Au3 Ca5 in I4/mcm, No. 140 | r²SCAN | nearest neighbours (Au–Au): 2.84 Å | nearest neighbours (Ca–Au): 3.05 Å
6H-Ba3SrTa2O9 | r²SCAN | nearest neighbours (Ta–O): 1.89 Å | nearest neighbours (Sr–O): 2.44 Å | nearest neighbours (Ba–O): 2.68 Å
Sr3MnN3 in Cmcm | r²SCAN | nearest neighbours (Mn–N): 1.78 Å | nearest neighbours (Sr–N): 2.54 Å
Bi1 Pt4 Sn12 in Im-3, No. 204 | r²SCAN | nearest neighbours (Pt–Sn): 2.67 Å | nearest neighbours (Sn–Bi): 3.51 Å
Ba1 Ge3 Pt3 in Pm-3n, No. 223 | r²SCAN | nearest neighbours (Pt–Ge): 2.43 Å | nearest neighbours (Ba–Pt): 3.84 Å
Cu3 Fe1 S4 in I-42m, No. 121 | r²SCAN | nearest neighbours (Fe–S): 2.23 Å | nearest neighbours (Cu–S): 2.26 Å
Ag2 Al1 Ga1 O4 in P-3m1, No. 164 | r²SCAN | nearest neighbours (Al–O): 1.94 Å | nearest neighbours (Ga–O): 1.98 Å | nearest neighbours (Ag–O): 2.10 Å
Ag1 Cl8 Rb4 Tl3 in R-3m, No. 166 | r2SCAN+rVV10 | nearest neighbours (Ag–Cl): 2.92 Å | nearest neighbours (Tl–Cl): 3.15 Å | nearest neighbours (Rb–Cl): 3.19 Å
Hf4BiSbP2 in P-6m2 | r²SCAN | nearest neighbours (Hf–P): 2.57 Å | nearest neighbours (Hf–Sb): 2.93 Å | nearest neighbours (Hf–Bi): 3.00 Å
Cu1 Ge2 Sr3 in Pnma, No. 62 | r²SCAN | nearest neighbours (Cu–Ge): 2.54 Å | nearest neighbours (Sr–Cu): 3.11 Å
S2 Se2 Y3 in C2/m, No. 12 | r2SCAN+rVV10 | nearest neighbours (Y–S): 2.76 Å | nearest neighbours (Y–Se): 2.81 Å
τ-phase Tm2Ni21B6 | r²SCAN | nearest neighbours (Ni–B): 2.08 Å | nearest neighbours (Ni–Ni): 2.38 Å | nearest neighbours (Tm–Ni): 2.51 Å
Fe2CoAl4 in I4/mmm | r²SCAN | nearest neighbours (Co–Al): 2.49 Å | nearest neighbours (Fe–Al): 2.49 Å
Sr2PtZn in Amm2 | r²SCAN | nearest neighbours (Pt–Zn): 2.56 Å | nearest neighbours (Sr–Zn): 3.17 Å | nearest neighbours (Sr–Pt): 3.21 Å
Ag1 Br4 Cs1 Cu2 in I222, No. 23 | r2SCAN+rVV10 | nearest neighbours (Cu–Br): 2.26 Å | nearest neighbours (Ag–Br): 2.71 Å | nearest neighbours (Cs–Br): 3.58 Å
Au1 I6 Li1 in P-1, No. 2 | r2SCAN+rVV10 | nearest neighbours (Au–I): 2.67 Å | nearest neighbours (I–I): 2.76 Å | nearest neighbours (Li–I): 2.89 Å